AM05 run on rhombohedral Y2In2AlN5 in R-3m finished: cell volume V (hexagonal axes) = 371.4 Å³, number of atoms in the cell = 30, volume per atom = 12.38 Å³
r2SCAN+U run on monoclinic V5F18 in C2/m finished: unit cell volume (46 atoms) = 805.5 Å³
r2SCAN meta-GGA run on monoclinic In4Sn in C2/m finished: unit-cell volume (Z = 2) = 266.7 Å³, volume per atom = 26.67 Å³
GFN1-xTB (tight binding) run on hcp Ti finished: conventional cell volume (2 atoms) = 36.45 Å³
r2SCAN meta-GGA run on orthorhombic PdSn finished: cell volume = 155.8 Å³, number of formula units Z = 4
DFT (PBEsol) run on cubic Cs2GeF6 in Fm-3m finished: unit-cell volume (36 atoms) = 711.2 Å³, volume per atom = 19.76 Å³
PBE+D3(BJ) run on InGa3Se4 in Pm finished: cell volume V = 204.5 Å³, number of formula units Z = 1
DFT-LDA run on tetragonal Hf2CuSn in P4/mmm finished: volume of the conventional unit cell = 72.11 Å³, number of formula units Z = 1
DFT (PBEsol) run on orthorhombic W3Rh5 in Amm2 finished: cell volume (Z = 2) = 226.7 Å³
HSE06 hybrid DFT run on tetragonal U2Nb in I4/mmm finished: unit cell volume (6 atoms) = 115.9 Å³, volume per atom = 19.31 Å³
r2SCAN+rVV10 run on monoclinic CuTiSbS4 in P21/m finished: volume of the conventional unit cell = 288.3 Å³, number of atoms in the cell = 14
r2SCAN meta-GGA run on Ag2ZnSiTeS3 in Cm finished: volume of the conventional unit cell (16 atoms) = 363.4 Å³, volume per atom = 22.71 Å³
r2SCAN+rVV10 run on trigonal PrMg5Sb4 in P-3m1 finished: unit-cell volume = 271.3 Å³, number of formula units Z = 1
DFT-LDA run on cubic Ti3GaC in Pm-3m finished: unit cell volume = 68.12 Å³, number of formula units Z = 1
HSE06 hybrid DFT run on monoclinic Ca4Hf3TiO11 in Pm finished: cell volume (Z = 1) = 252.5 Å³
PBE+U run on monoclinic NiCrPO5 in C2/c finished: volume of the conventional unit cell = 354.6 Å³, number of atoms in the cell = 32
DFT-LDA run on tetragonal Rb2CdGeSe4 in I-4 finished: conventional cell volume (16 atoms) = 476.1 Å³, volume per atom = 29.76 Å³
DFT-LDA run on trigonal W2SnS6 in P3m1 finished: volume of the conventional unit cell (Z = 1) = 162.9 Å³
PET-OMAD-S (machine-learned potential) run on Sn3PbTe4 in Pm-3m finished: cell volume V (Z = 1) = 253.2 Å³
PBE+D3 run on tetragonal AlGaSb2 in P-4m2 finished: unit cell volume = 119.2 Å³, number of formula units Z = 1
DFT (PBE) run on rhombohedral BaCO3 in R3m finished: volume of the unit cell (hexagonal axes, 15 atoms) = 235.0 Å³
r2SCAN meta-GGA run on triclinic CaMgGe4O10 in P1 finished: unit cell volume = 175.6 Å³, number of formula units Z = 1
DFT (PBEsol) run on ilmenite ZnSnO3 finished: unit-cell volume (hexagonal axes, Z = 6) = 342.2 Å³
PET-OMat-S (machine-learned potential) run on trigonal ZrMoN2 in P-3m1 finished: unit-cell volume (4 atoms) = 44.77 Å³, volume per atom = 11.19 Å³